First-principles data

Within r²SCAN, a NiScSi(101) slab (Pnma, orthorhombic) (outermost layer Sc2Si, subsurface Ni) is found to have a work function of 3.34 eV.